DFT results

| Crystal | Space group | Case | Method | Remark | Result |
|---|---|---|---|---|---|
| CuIrRh2Y4 | P4/mmm | - | r²SCAN | - | interband ε2 (3 eV) 9.7; interband ε2 (5 eV) 11 |
| Cl4H2Pb2 | P21/c | - | LDA | doubtful: it includes the strain energy of another functional's geometry | formation energy -0.67 eV/atom |
| Ag4Ca3Sr | P4/mmm | - | r²SCAN | - | field gradient Vzz (Ag) 1.45 ×10²¹ V/m²; field gradient's asymmetry (Ag) 0.71 |
| delafossite CrCuO2 | - | at 300 K | r2SCAN+U | - | frequency below which heat is carried (50%) 112 cm-1; frequency below which heat is carried (90%) 255 cm-1 |